DFT results

crystal; symmetry; functional; result
NaLiTaNbO6; R3; PBEsol; "volume of the unit cell (hexagonal axes) 340.3 Å³; number of formula units Z 3"
SrCd2Bi2; P-3m1, #164; r2SCAN; "volume of the conventional unit cell 163.6 Å³; number of formula units Z 1"
W3Hf4MoSi8; Pm, #6; PBEsol; "conventional cell volume 246.8 Å³; number of atoms in the cell 16"
SnSi7; Pm; GFN1-xTB (tight binding); "cell volume 183.7 Å³; number of atoms in the cell 8"